Calculated properties

ZrPtGe in Pnma by DFT-r2SCAN → calculated band gap 0.00 eV
Ag1 N1 O3 in R3c, rhombohedral by DFT-r2SCAN → electrons per atom (filled shells, Ag 4d) 9.9, band centre from the valence band top (filled shells, Ag 4d) -1.23 eV, electrons per atom (filled shells, N 2p) 1.8, band centre from the valence band top (filled shells, N 2p) -8.64 eV, electrons per atom (filled shells, O 2p) 4.5, band centre from the valence band top (filled shells, O 2p) -4.23 eV
Cu1 Ge3 Ir4 La2 in P-4m2, tetragonal by DFT-r2SCAN → interband ε2 (3 eV) 12, interband ε2 (5 eV) 8.2
BaNi2SbAs in P4/nmm by DFT-r2SCAN → electrons per atom (filled shells, Ba 5p) 6.0, band centre from the Fermi level (filled shells, Ba 5p) -13.13 eV, electrons per atom (filled shells, Ni 3d) 8.9, band centre from the Fermi level (filled shells, Ni 3d) -1.69 eV, electrons per atom (filled shells, Sb 5s) 1.7, band centre from the Fermi level (filled shells, Sb 5s) -9.63 eV
Sr3CoTaO7 in Aea2 by r²SCAN+U shifted to the HSE06 gap → refractive index at 589 nm (along a) 2.16, refractive index at 589 nm (along b) 2.16, refractive index at 589 nm (along c) 2.07
O3 S1 Y3 in R-3, rhombohedral, electrons in the conduction band by HSE06 with spin–orbit coupling → highest power factor over relaxation time (300 K) 7.4 ×10¹⁰ W/(m K² s), highest power factor over relaxation time (600 K) 18 ×10¹⁰ W/(m K² s), highest power factor over relaxation time (900 K) 29 ×10¹⁰ W/(m K² s)
Ga2 Ir1 Li1 Mg3 Pt1 in P-3m1, trigonal by r²SCAN+rVV10 → density 7.49 g/cm³, energy above competing phases 24 meV/atom, cohesive energy 3.92 eV/atom, states at Fermi level 0.43 per eV per atom
Ga1 In1 O4 Zn1 in R3m, rhombohedral, +1% biaxial strain in the (0001) plane by PET-OMat-S (machine-learned potential) → energy relative to the unstrained cell 1.777 meV/atom, mean in-plane stress, positive in tension 2.310 GPa
Al2 Mg1 Pd1 in Cmcm, orthorhombic by DFT-r2SCAN (remark: metallic, and in good metals electrons carry most of the heat) → bulk over shear modulus 2.34, longitudinal sound speed 5.79 km/s, transverse sound speed 3.02 km/s, mean sound speed 3.38 km/s, Debye temperature 390 K, minimum lattice thermal conductivity 0.99 W/(m K)
Gd11 In9 Ni4 in Cmmm, orthorhombic by DFT-r2SCAN → states at the Fermi level 0.45 per eV per atom
Zn₂SiO₄-II, Si-site vacancy (VSi) by r²SCAN with HSE06 band edges → emission width at 300 K (electron capture at charge +1) 0.68 eV
Y4Si5Ge in C2/m, -1% uniaxial strain along [001] by MACE-MPA-0 (machine-learned potential) → volume 20.3 Å³ per atom